Simulation summary

orthorhombic C1 N3 Nb2 V2 [Imm2, No. 44] by r2SCAN => unit cell volume (Z = 2) 158.2 Å³
monoclinic Cr1 Cu1 O6 Te1 [Pc, No. 7] by r2SCAN+U => cell volume V 186.8 Å³, number of atoms in the cell 18
tetragonal Mg1 Sc1 Zr2 [P4mm, No. 99] by PET-MAD-S 1.6 (machine-learned potential) => unit cell volume 94.37 Å³, number of atoms in the cell 4
Fe4CoO5 [I4/mmm] by MACE-MPA-0 (machine-learned potential) => conventional cell volume 218.4 Å³, number of atoms in the cell 20
InAlSb2 [I-42d] by HSE06+D3 => unit cell volume 489.0 Å³, number of formula units Z 4
monoclinic Cd2 Cs1 Pb1 Rb1 Se4 [Cm, No. 8] by PBEsol => cell volume (Z = 2) 562.8 Å³
tetragonal Al2 La1 Lu1 O6 [I-42m, No. 121] by PBEsol => cell volume V (20 atoms) 206.5 Å³
RuNbO4 [Cmmm] by PBE => unit cell volume (Z = 2) 137.5 Å³, volume per atom 11.46 Å³
tetragonal Ba2 Mg1 O1 Sr1 [P4/mmm, No. 123] by r2SCAN+rVV10 => volume of the conventional unit cell 163.9 Å³, number of atoms in the cell 5
monoclinic Lu4 Sn1 Te4 [C2/m, No. 12] by PBEsol => unit cell volume (18 atoms) 532.4 Å³
rhombohedral Bi2O3 (bismuth trioxide) [R-3c, No. 167] by r2SCAN+rVV10 => volume of the conventional unit cell (hexagonal axes, Z = 6) 474.9 Å³
cubic F6 K1 Rb2 Rh1 [Fm-3m, No. 225] by r2SCAN => conventional cell volume (Z = 4) 705.6 Å³
monoclinic B1 C3 Cr8 [C2, No. 5] by PET-OMat-S (machine-learned potential) => cell volume (24 atoms) 216.6 Å³
rhombohedral O6 Ra4 Ti1 [R-3c, No. 167] by r2SCAN => volume of the unit cell (hexagonal axes, Z = 6) 1253 Å³, volume per atom 18.99 Å³
orthorhombic Cu5 Ni5 Y2 [Pmmm, No. 47] by r2SCAN => conventional cell volume 165.4 Å³, number of atoms in the cell 12, volume per atom 13.78 Å³
monoclinic Al2Se3 (aluminium selenide) [Cc, No. 9] by r2SCAN+rVV10 => unit cell volume 495.6 Å³, number of atoms in the cell 20, volume per atom 24.78 Å³